Calculated properties

Crystal, Symmetry, Theory, Remark, Magnetic moment per atom [Bohr magnetons per atom]
Li4Ca2MgSi2N6, C2/m, r²SCAN, -, 0.00
CsMnF4·2H2O, C2/c, r2SCAN+U, -, 0.33
HfW₂N₄, "Pnnm, no. 58", r²SCAN, -, 0.00
MgMnTiO4, Imma, r²SCAN, -, 0.00
Ca₃Ni₂, "Cmmm, no. 65", r²SCAN, -, 0.00
CrCoPd₆, "P4/mmm, no. 123", optB86b-vdW, not the ground state, 0.73
CdZn₂WN₄, "Pmn2₁, no. 31", r²SCAN, -, 0.00
CoHfF₆, "C2/m, no. 12", r2SCAN+U+rVV10, -, 0.00
Zn₃N₂, "P6₃/mmc, no. 194", HSE06, -, 0.00
CoPd2Au, R-3m, r²SCAN, -, 0.66
Bi₄MoSi₅O₁₈, "Pm, no. 6", HSE06, the magnetic order is undecided, 0.00
KPbCuBr₅, "C2/c, no. 15", r2SCAN+U+rVV10, -, 0.00
KSrNpBr6, P-31c, r2SCAN+rVV10, -, 0.00
MgVO₃, "Cmcm, no. 63", LDA+U, -, 0.20
K4Cu3MgF12, Cmmm, r²SCAN, -, 0.15
K2AgNiBr6, R-3, LDA, -, 0.00
MnV₂S₆, "C2/m, no. 12", optPBE-vdW, doubtful, 0.09
ordered Ga₀.₅Al₀.₅BO₃, "P2/c, no. 13", r²SCAN, -, 0.00
MgGeN₂, "Pca2₁, no. 29", r²SCAN, -, 0.00
Gd2SCl4, C2/c, r²SCAN, -, 0.00
Ta₄O, "P2/c, no. 13", PBEsol, -, 0.00
Fe₄O₃F₅, "Cmcm, no. 63", r2SCAN+U, -, 0.08
SrPd₃Si₅, "Pmmn, no. 59", r²SCAN, -, 0.00
AgGeSiTe₄, "C2/c, no. 15", r2SCAN+rVV10, -, 0.00